Simulation summary

compound	space group	case	functional	result
Fe2(C2O4)(HPO4)2·2H2O	P-1	at 300 K	r2SCAN+U+rVV10	median free path (heat carriers) 25 nm; median speed (heat carriers) 2.9 km/s
Ba3Al(BO3)3	R-3	at 300 K	DFT (r2SCAN)	median free path (heat carriers) 50 nm; median speed (heat carriers) 3.0 km/s; median lifetime (heat carriers) 14 ps
SiAsS	P-1, No. 2	at 300 K	r2SCAN+rVV10	median free path (heat carriers) 62 nm; median speed (heat carriers) 3.0 km/s; median lifetime (heat carriers) 18 ps
Ba2Ca2As2O	I4/mmm, No. 139	at 600 K	r2SCAN+rVV10	median free path (heat carriers) 18 nm; median speed (heat carriers) 2.4 km/s; median lifetime (heat carriers) 5.6 ps
AlVO3	P2_1/m, No. 11	at 600 K	r2SCAN+U	median free path (heat carriers) 21 nm; median speed (heat carriers) 4.3 km/s; median lifetime (heat carriers) 4.4 ps
ordered Sr0.5Ca0.5TiN2	P4mm, No. 99	at 300 K	DFT (r2SCAN)	median free path (heat carriers) 4.9 nm; median speed (heat carriers) 3.4 km/s; median lifetime (heat carriers) 1.7 ps
MgSiTeO6	P-31c, No. 163	at 600 K	DFT (r2SCAN)	median free path (heat carriers) 24 nm; median speed (heat carriers) 4.2 km/s; median lifetime (heat carriers) 4.5 ps
Co2Mn3O8	Pmn2_1, No. 31	at 300 K	r2SCAN+U	median free path (heat carriers) 80 nm; median speed (heat carriers) 3.9 km/s; median lifetime (heat carriers) 18 ps
boron thiophosphate	I222, No. 23	at 300 K	r2SCAN+rVV10	median free path (heat carriers) 27 nm; median speed (heat carriers) 6.9 km/s; median lifetime (heat carriers) 4.2 ps
NiGe3P4	I-42m, No. 121	at 300 K	DFT (r2SCAN)	median free path (heat carriers) 290 nm; median speed (heat carriers) 3.3 km/s; median lifetime (heat carriers) 85 ps
MgMn2(PO4)2	P-1	at 300 K	r2SCAN+U	median free path (heat carriers) 26 nm; median speed (heat carriers) 3.4 km/s; median lifetime (heat carriers) 6.7 ps
strontium gallium sulfide	I422, No. 97	at 600 K	DFT (r2SCAN)	median free path (heat carriers) 10 nm; median speed (heat carriers) 2.7 km/s; median lifetime (heat carriers) 3.2 ps
hexagonal perovskite Ba5Nb4O15	-	at 300 K	DFT (r2SCAN)	median free path (heat carriers) 22 nm; median speed (heat carriers) 2.6 km/s; median lifetime (heat carriers) 6.9 ps
aluminum(III) oxide	C2/m, No. 12	at 600 K	DFT (r2SCAN)	median free path (heat carriers) 39 nm; median speed (heat carriers) 5.7 km/s; median lifetime (heat carriers) 6.4 ps
TaRhSn	F-43m, No. 216	at 600 K	DFT (r2SCAN)	median free path (heat carriers) 27 nm; median speed (heat carriers) 2.5 km/s; median lifetime (heat carriers) 8.8 ps
CaYBiSe4	P2/m, No. 10	at 600 K	r2SCAN+rVV10	median free path (heat carriers) 11 nm; median speed (heat carriers) 1.8 km/s; median lifetime (heat carriers) 7.2 ps
ilmenite-type NiMnO3	-	at 300 K	r2SCAN+U	median free path (heat carriers) 97 nm; median speed (heat carriers) 4.2 km/s; median lifetime (heat carriers) 19 ps
SrSe2	I4/mcm, No. 140	at 600 K	r2SCAN+rVV10	median free path (heat carriers) 6.0 nm; median speed (heat carriers) 2.1 km/s; median lifetime (heat carriers) 2.8 ps
CdGa4Sb4S	R3m, No. 160	at 600 K	r2SCAN+rVV10	median free path (heat carriers) 62 nm; median speed (heat carriers) 2.1 km/s; median lifetime (heat carriers) 32 ps
melilite-type Sr2ZnGe2OS6	-	at 300 K	DFT (r2SCAN)	median free path (heat carriers) 46 nm; median speed (heat carriers) 2.4 km/s; median lifetime (heat carriers) 16 ps
disodium selenate	Fddd, No. 70	at 300 K	DFT (r2SCAN)	median free path (heat carriers) 9.2 nm; median speed (heat carriers) 2.4 km/s; median lifetime (heat carriers) 3.2 ps
Ba2SiO2S2	P2_1/m, No. 11	at 600 K	DFT (r2SCAN)	median free path (heat carriers) 12 nm; median speed (heat carriers) 2.2 km/s; median lifetime (heat carriers) 5.4 ps
SrSiO3	Pna21	at 600 K	DFT (r2SCAN)	median free path (heat carriers) 15 nm; median speed (heat carriers) 2.8 km/s; median lifetime (heat carriers) 4.5 ps
Ca5CoO6	C2/m, No. 12	at 300 K	r2SCAN+U	median free path (heat carriers) 22 nm; median speed (heat carriers) 4.2 km/s; median lifetime (heat carriers) 4.4 ps